Simulation summary

Zn7Al6 (R-3m) / r2SCAN / resistivity times mean free path along worst axis: 8.75 ×10⁻¹⁶ Ω m²
MnCl3 (C2/c) / r2SCAN+U+rVV10 / theoretical least direct gap: 1.12 eV
BaZn(CN2)2 (Pbca, No. 61), (100) face, top layer Zn, then N / r2SCAN / surface energy: 0.5 J/m2
TiNiSi2 (P4/nmm) / LDA / volume: 13 Å³/atom